Simulation summary

trigonal Ti3SnCN (P-3m1, no. 164); DFT-r2SCAN (remark: metallic, and in good metals electrons carry most of the heat); bulk over shear modulus: 1.62; longitudinal sound speed: 7.18 km/s; transverse sound speed: 4.18 km/s; mean sound speed: 4.64 km/s; Debye temperature: 588 K; minimum lattice thermal conductivity: 1.6 W/(m K)
tetragonal MgGa2Bi (P4/mmm, no. 123); DFT-r2SCAN (remark: metallic, and in good metals electrons carry most of the heat); bulk over shear modulus: 7.08; longitudinal sound speed: 2.84 km/s; transverse sound speed: 0.98 km/s; mean sound speed: 1.11 km/s; Debye temperature: 117 K; minimum lattice thermal conductivity: 0.33 W/(m K)
Mo2Rh5Pt5 (C2/m); DFT-r2SCAN (remark: metallic, and in good metals electrons carry most of the heat); bulk over shear modulus: 2.05; longitudinal sound speed: 5.38 km/s; transverse sound speed: 2.93 km/s; mean sound speed: 3.26 km/s; Debye temperature: 398 K; minimum lattice thermal conductivity: 1.0 W/(m K)
Ho3Ir (Pnma); DFT-r2SCAN (remark: metallic, and in good metals electrons carry most of the heat); bulk over shear modulus: 2.89; longitudinal sound speed: 2.99 km/s; transverse sound speed: 1.46 km/s; mean sound speed: 1.64 km/s; Debye temperature: 164 K; minimum lattice thermal conductivity: 0.37 W/(m K)
orthorhombic MgPdF4 (Cmmm, no. 65); DFT-r2SCAN; bulk over shear modulus: 3.21; longitudinal sound speed: 5.65 km/s; transverse sound speed: 2.65 km/s; mean sound speed: 2.98 km/s; Debye temperature: 383 K; minimum lattice thermal conductivity: 1.1 W/(m K)
orthorhombic Be2Te7Cl6 (Pnnm, no. 58); r2SCAN+rVV10; bulk over shear modulus: 2.65; longitudinal sound speed: 2.79 km/s; transverse sound speed: 1.40 km/s; mean sound speed: 1.57 km/s; Debye temperature: 152 K; minimum lattice thermal conductivity: 0.33 W/(m K)
Y4Zn (C2/m); DFT-r2SCAN (remark: metallic, and in good metals electrons carry most of the heat); bulk over shear modulus: 1.84; longitudinal sound speed: 4.02 km/s; transverse sound speed: 2.26 km/s; mean sound speed: 2.51 km/s; Debye temperature: 243 K; minimum lattice thermal conductivity: 0.50 W/(m K)
hexagonal HfRhSn (P-62m, no. 189); DFT-r2SCAN (remark: metallic, and in good metals electrons carry most of the heat); bulk over shear modulus: 2.71; longitudinal sound speed: 4.52 km/s; transverse sound speed: 2.25 km/s; mean sound speed: 2.52 km/s; Debye temperature: 283 K; minimum lattice thermal conductivity: 0.71 W/(m K)
tetragonal Zr2TiAg (P4/mmm, no. 123); DFT-r2SCAN (remark: metallic, and in good metals electrons carry most of the heat); bulk over shear modulus: 2.26; longitudinal sound speed: 4.93 km/s; transverse sound speed: 2.60 km/s; mean sound speed: 2.91 km/s; Debye temperature: 318 K; minimum lattice thermal conductivity: 0.76 W/(m K)
cubic Sc12Cu6In (Im-3, no. 204); DFT-r2SCAN (remark: metallic, and in good metals electrons carry most of the heat); bulk over shear modulus: 2.06; longitudinal sound speed: 5.30 km/s; transverse sound speed: 2.88 km/s; mean sound speed: 3.21 km/s; Debye temperature: 351 K; minimum lattice thermal conductivity: 0.83 W/(m K)
tetragonal Sr2Ca4Bi3F2 (I4/mmm, no. 139); r2SCAN+rVV10 (remark: metallic, and in good metals electrons carry most of the heat); bulk over shear modulus: 1.64; longitudinal sound speed: 3.75 km/s; transverse sound speed: 2.17 km/s; mean sound speed: 2.41 km/s; Debye temperature: 237 K; minimum lattice thermal conductivity: 0.49 W/(m K)
rhombohedral Ta2Cr3Co (R-3m, no. 166); DFT-r2SCAN (remark: metallic, and in good metals electrons carry most of the heat); bulk over shear modulus: 2.77; longitudinal sound speed: 5.45 km/s; transverse sound speed: 2.69 km/s; mean sound speed: 3.02 km/s; Debye temperature: 378 K; minimum lattice thermal conductivity: 1.1 W/(m K)
tetragonal ZrNbAg (P4/nmm, no. 129); DFT-r2SCAN (remark: metallic, and in good metals electrons carry most of the heat); bulk over shear modulus: 2.91; longitudinal sound speed: 4.74 km/s; transverse sound speed: 2.30 km/s; mean sound speed: 2.59 km/s; Debye temperature: 288 K; minimum lattice thermal conductivity: 0.72 W/(m K)
barytocalcite BaCa(CO3)2; DFT-r2SCAN; bulk over shear modulus: 2.13; longitudinal sound speed: 5.28 km/s; transverse sound speed: 2.84 km/s; mean sound speed: 3.17 km/s; Debye temperature: 397 K; minimum lattice thermal conductivity: 1.1 W/(m K)
wurtz-stannite AgCd2GaS4; DFT-r2SCAN; bulk over shear modulus: 3.37; longitudinal sound speed: 4.32 km/s; transverse sound speed: 1.99 km/s; mean sound speed: 2.24 km/s; Debye temperature: 233 K; minimum lattice thermal conductivity: 0.56 W/(m K)
orthorhombic BaCaSi (Pnma, no. 62); DFT-r2SCAN; bulk over shear modulus: 1.63; longitudinal sound speed: 4.19 km/s; transverse sound speed: 2.43 km/s; mean sound speed: 2.70 km/s; Debye temperature: 250 K; minimum lattice thermal conductivity: 0.49 W/(m K)
rhombohedral Ag6ZnF8 (R-3, no. 148); DFT-r2SCAN; bulk over shear modulus: 4.93; longitudinal sound speed: 3.75 km/s; transverse sound speed: 1.50 km/s; mean sound speed: 1.70 km/s; Debye temperature: 211 K; minimum lattice thermal conductivity: 0.66 W/(m K)
monoclinic SrLa5P6 (C2/m, no. 12); r2SCAN+rVV10 (remark: metallic, and in good metals electrons carry most of the heat); bulk over shear modulus: 2.02; longitudinal sound speed: 4.96 km/s; transverse sound speed: 2.71 km/s; mean sound speed: 3.03 km/s; Debye temperature: 297 K; minimum lattice thermal conductivity: 0.63 W/(m K)
tetragonal CuMg2GaS4 (I-42m, no. 121); DFT-r2SCAN; bulk over shear modulus: 2.63; longitudinal sound speed: 5.81 km/s; transverse sound speed: 2.92 km/s; mean sound speed: 3.27 km/s; Debye temperature: 355 K; minimum lattice thermal conductivity: 0.86 W/(m K)
orthorhombic Sb (Pmma, no. 51); r2SCAN+rVV10 (remark: metallic, and in good metals electrons carry most of the heat); bulk over shear modulus: 1.45; longitudinal sound speed: 3.01 km/s; transverse sound speed: 1.80 km/s; mean sound speed: 1.99 km/s; Debye temperature: 191 K; minimum lattice thermal conductivity: 0.38 W/(m K) [measured: Sb (R-3m): longitudinal speed of sound 3.4 km/s (solid, probably near melting point), transverse speed of sound 1800 m/s (295 K); Sb (rhombohedral, R-3m): Debye temperature 211 K]
CaPd4Si3 (P4/mmm); DFT-r2SCAN (remark: metallic, and in good metals electrons carry most of the heat); bulk over shear modulus: 3.17; longitudinal sound speed: 5.25 km/s; transverse sound speed: 2.47 km/s; mean sound speed: 2.78 km/s; Debye temperature: 325 K; minimum lattice thermal conductivity: 0.87 W/(m K)
orthorhombic HfNiP (Pnma, no. 62); DFT-r2SCAN (remark: metallic, and in good metals electrons carry most of the heat); bulk over shear modulus: 2.08; longitudinal sound speed: 5.53 km/s; transverse sound speed: 2.99 km/s; mean sound speed: 3.34 km/s; Debye temperature: 415 K; minimum lattice thermal conductivity: 1.1 W/(m K)
tetragonal V2NiIr9 (P4/mmm, no. 123); DFT-r2SCAN (remark: metallic, and in good metals electrons carry most of the heat); bulk over shear modulus: 1.68; longitudinal sound speed: 5.61 km/s; transverse sound speed: 3.23 km/s; mean sound speed: 3.59 km/s; Debye temperature: 446 K; minimum lattice thermal conductivity: 1.2 W/(m K)
hexagonal Y3Mg3NiPt2 (P-62m, no. 189); DFT-r2SCAN (remark: metallic, and in good metals electrons carry most of the heat); bulk over shear modulus: 3.56; longitudinal sound speed: 4.08 km/s; transverse sound speed: 1.85 km/s; mean sound speed: 2.08 km/s; Debye temperature: 225 K; minimum lattice thermal conductivity: 0.57 W/(m K)